When LaH2 (β (fluorite), Fm-3m, 12 atoms per cell, 300 K) is measured, the unit cell volume is 182.3 Å³.